| compound | symmetry | theory | result |
|---|---|---|---|
| SnCdCu2Te3S | Cm, #8 | r²SCAN+rVV10 | volume of the unit cell 436.8 Å³; number of formula units Z 2 |
| W4GeSi7 | P4mm | MS-PBEl | volume of the unit cell 163.6 Å³; number of atoms in the cell 12 |